Calculated properties

Crystal & Space group & Case & Functional & Remark & Result \\
\hline
GaMg2SbN4 & Pmn2_1, #31 & H(i) defect, in the growth that favours it most & r2SCAN with HSE06 band edges & - & formation energy with Fermi level at valence band top (charge +1) -0.76 eV; formation energy with Fermi level at valence band top (charge 0) 1.85 eV; formation energy with Fermi level at valence band top (charge -1) 4.69 eV \\
ordered MgTe0.5Se0.5 & P3m1, #156 & Va(Mg) defect, site 1a at 0 0 0, in the growth that favours it most & r2SCAN+rVV10 with HSE06 band edges & - & formation energy with Fermi level at valence band top (charge +2) 2.34 eV; formation energy with Fermi level at valence band top (charge -1) 3.14 eV; formation energy with Fermi level at valence band top (charge -2) 4.54 eV \\
MgIn2S4 & Fd-3m & In on S's site, in the growth that favours it most & r2SCAN with HSE06 band edges & - & formation energy with Fermi level at valence band top (charge +3) -3.16 eV; formation energy with Fermi level at valence band top (charge +2) -0.77 eV; formation energy with Fermi level at valence band top (charge +1) 1.17 eV; formation energy with Fermi level at valence band top (charge -1) 5.85 eV; formation energy with Fermi level at valence band top (charge -2) 8.56 eV; formation energy with Fermi level at valence band top (charge -3) 11.49 eV \\
CdZnTe2 & Cm & Dy on Cd's site, site 2a at 0 0 0, in the growth that favours it most & r2SCAN+rVV10 with HSE06 band edges & further charges may be stable & formation energy with Fermi level at valence band top (charge +1) 0.22 eV; formation energy with Fermi level at valence band top (charge -1) 3.83 eV; formation energy with Fermi level at valence band top (charge -2) 6.17 eV \\